First-principles data

Calculations on Ag1 Ga6 Pd1 in P4/mmm with GGA-PBE yield a volume of the unit cell of 152.0 Å³ and a number of atoms in the cell of 8.
Calculations on Au2 Rh1 Ru1 in F222 with WC yield a volume of the unit cell (16 atoms) of 245.4 Å³ and a volume per atom of 15.34 Å³.